Calculated properties

rev-vdW-DF2 predicts that In4AlN4Sb in R3m has a cell volume (hexagonal axes, Z = 3) of 526.2 Å³ and a volume per atom of 17.54 Å³.
DFT (r2SCAN) predicts that cubic Ca1 Ra1 Sr2 in Fm-3m has a cell volume (Z = 4) of 887.5 Å³.